Simulation summary

1. NaCu(IO$_{3}$)$_{3}$ (space group P-1): DFT (r2SCAN) V/N 14.9 Å^3/atom
2. HfSnO$_{4}$ (space group C2/c): DFT-PBEsol calculated band gap 3.08 eV
3. monoclinic Lu2O3 (space group C2/m), (100) surface, 4.5 Å film: HISS valence band maximum below the vacuum level 6.65 eV
4. BeO(10-10)/BaAl$_{2}$O$_{4}$(10-10) interface, coincidence cell 2: r²SCAN+rVV10 with HSE06 band edges VBO (BeO relative to BaAl$_{2}$O$_{4}$) -0.264 eV, CBO (BeO relative to BaAl$_{2}$O$_{4}$) 3.70 eV
5. ZnInAsSe (space group R3m), holes: HSE06 + spin-orbit coupling Seebeck coefficient at 600 K and a carrier concentration of 1e+18 cm⁻³ 493 μV K⁻¹, Seebeck coefficient at 600 K and a carrier concentration of 1e+19 cm⁻³ 303 μV K⁻¹, Seebeck coefficient at 600 K and a carrier concentration of 1e+20 cm⁻³ 154 μV K⁻¹, Seebeck coefficient at 600 K and a carrier concentration of 1e+21 cm⁻³ 62 μV K⁻¹
6. Cu$_{6}$OF$_{11}$ (space group P1): DFT (r2SCAN) m$_{e}$* 7.80 m_0
7. Y2Pt2In (space group Cmmm): DFT (r2SCAN) σ$_{abs}$/V for a small spherical nanoparticle in water at λ = 400–700 nm 19 μm²/μm³, σ$_{abs}$/V for a small spherical nanoparticle in water at λ = 700–1350 nm 6.5 μm²/μm³
8. Sr$_{3}$CeS$_{7}$ (space group Imm2): r²SCAN+rVV10 electron density-of-states effective mass 34 m_0, conduction band effective density of states N$_{c}$ at 300 K 5e+21 per cm³, spacing of the two lowest CBs 0.00 eV, valence-band hole effective mass 1.8 m_0, m$_{h}$* (DOS) 4.3 m_0, effective density of states at the valence band edge at 300 K 2.2e+20 per cm³
9. CaZn$_{2}$ (space group Imma): vdW-DF3-opt2 shear modulus of a randomly oriented polycrystal 24.4 GPa, Young's modulus of a randomly oriented polycrystal 62.7 GPa, isotropic Poisson ratio ν 0.284, elastic stiffness coefficient c$_{11}$ 108 GPa, elastic stiffness coefficient c$_{12}$ 17.2 GPa, elastic stiffness coefficient c$_{13}$ 37.9 GPa
10. monoclinic ZrO2 (space group P21/c), Si on Zr's site next to interstitial H: hybrid DFT (HSE06) (remark: a level of Si_Zr–H_i may be missing) metastable (+/0) CTL above the VBM 4.69 eV, metastable donor ionization energy (+/0) 0.51 eV, metastable acceptor ionization energy (0/-) 2.32 eV, metastable (0/-) CTL below the CBM 2.88 eV
11. K$_{4}$PbF$_{6}$ (space group R-3c): DFT (r2SCAN) frequency of the strongest IR mode 189 cm-1, I$_{IR}$ of the strongest band 691 km/mol, sum of IR intensities 2167 km/mol, ω$_{LO}$,max 348 cm-1
12. AgCuIn$_{2}$Te$_{4}$ (space group I-42m): DFT (LDA) bulk elastic modulus 55 GPa
13. barium hexafluoropalladate(IV) (space group R-3): DFT (r2SCAN) E$_{hull}$ 55 meV/atom, cohesive energy per atom 3.99 eV per atom, mass per unit volume 4.73 g/cm³
14. Rb2CuVTe4 (space group Fddd): r²SCAN+rVV10 E$_{hull}$ 9 meV/atom, cohesive energy per atom 3.32 eV per atom, mass per unit volume 4.80 g/cm³, heat of formation with spin-orbit effects included -0.718 eV per atom
15. BaMg$_{3}$In$_{2}$ (space group C2/m): DFT (r2SCAN) ρλ along the worst axis 32.6 ×10⁻¹⁶ Ω m²
16. Rb$_{3}$TaS$_{2}$Se$_{2}$ (space group Fmm2): DFT-PBEsol bulk elastic modulus 16 GPa
17. HfS$_{3}$(001) covered by Cs$_{2}$TeCl$_{6}$(100), coincidence cell 2: r²SCAN+rVV10 work of separation W$_{sep}$ 0.142 J/m², shortest nearest-neighbor distance across the interface 3.39 angstrom, interface dipole Δ -0.0334 eV
18. LaY$_{4}$S$_{5}$ (space group Immm): DFT (r2SCAN) stiffness matrix element C$_{44}$ 24.6 GPa, stiffness matrix element C$_{55}$ 101 GPa, stiffness matrix element C$_{66}$ 25.8 GPa
19. BaPt$_{2}$ZnSn (space group I-4m2): DFT (r2SCAN) V/N 22.7 Å^3/atom
20. NbPdS$_{2}$ (space group P6$_{3}$/mmc): DFT (r2SCAN) average imaginary part of the interband relative permittivity (800–2500 nm) 14
21. R-3 MnTiO3(0001) on R-3c CaCO3(0001): r²SCAN+rVV10 work of separation W$_{sep}$ 1.44 J/m², shortest nearest-neighbor distance across the interface 2.29 angstrom, interface dipole Δ 1.51 eV
22. Heusler CeCu2In: DFT (r2SCAN) bare plasma frequency ω$_{pl}$ 3.27 eV, root-mean-square Fermi velocity 2.94 ×10⁵ m/s, interconnect figure of merit ρλ 20.8 ×10⁻¹⁶ Ω m², current spin polarisation P -54 %
23. dicesium pentasulfide (space group P2$_{1}$2$_{1}$2$_{1}$): r²SCAN+rVV10 bulk elastic modulus 14 GPa
24. NaBr·2H$_{2}$O (space group P2$_{1}$/c): r²SCAN+rVV10 E$_{hull}$ 0.0 meV/atom, cohesive energy per atom 3.46 eV per atom, mass per unit volume 2.29 g/cm³; vs measured: density = 2.18 g/cm³ (monoclinic)
25. Ra2Ag5CmS6 (space group C2/m): DFT (r2SCAN) V/N 24.2 Å^3/atom
26. CaSe$_{2}$ (space group I4/mcm), for T = 300 K: DFT (r2SCAN) median MFP of heat-carrying phonons 15 nm, median group velocity v$_{g}$ of the heat carriers 2.5 km s⁻¹, median heat-carrier lifetime 5.9 ps
27. RbSbO$_{2}$ (space group C2/c), conduction electrons: r²SCAN + spin-orbit coupling Seebeck coefficient at 900 K and a carrier concentration of 1e+18 cm⁻³ -635 μV K⁻¹, Seebeck coefficient at 900 K and a carrier concentration of 1e+19 cm⁻³ -437 μV K⁻¹, Seebeck coefficient at 900 K and a carrier concentration of 1e+20 cm⁻³ -244 μV K⁻¹, Seebeck coefficient at 900 K and a carrier concentration of 1e+21 cm⁻³ -89 μV K⁻¹
28. Sc$_{2}$ZnAl$_{3}$ (space group Pmm2), $\mathrm{V_{Sc}}$ (q = 0) defect (next to 10 Al, 2 Sc and 2 Zn), vs. pure elements, 36 atoms/cell: SevenNet-l3i5 (machine-learned potential) defect formation enthalpy ΔH$_{f}$ 2.59 eV
29. TaMo$_{3}$Rh$_{2}$Co$_{2}$ (space group Fmm2): HSE12s V/N 13.7 Å^3/atom
30. Y2Cr2C3 (space group C2/m), neutral C vacancy, site 2a at 0 0 0, C-rich: DFT (r2SCAN) defect formation enthalpy ΔH$_{f}$ 1.66 eV
31. beta-thallium(I) tellurite, electron trapped by its own lattice distortion: r²SCAN+rVV10 (remark: no self-trapped carrier was found) trapping energy 0.00 eV
32. KTl2HoCl6 (space group R-3, no. 148): r²SCAN+rVV10 n(K 3p) per atom summed over filled states 6.0, occupied K 3p band center relative to the valence band maximum -11.35 eV, n(Tl 6s) per atom summed over filled states 2.0, occupied Tl 6s band center relative to the valence band maximum -2.70 eV, n(Tl 6p) per atom summed over filled states 0.7, n(Ho 5d) per atom summed over filled states 1.7